Compound; Symmetry; Theory; Splitting between the lowest and next conduction bands at the conduction band minimum [eV]; Minimum energy spacing between the highest and second-highest valence bands near the band edge [eV]; Smallest principal effective mass of holes [m0]; mh* along the heaviest direction [m0]; abs(Ev↑ − Ev↓) [eV]; VB1–VB2 splitting at the VBM [eV]
Be1 O4 Zn3; I-42m; DFT-r2SCAN; 4.00; 0.00; 1.61; 1.74; 0.00; 0.00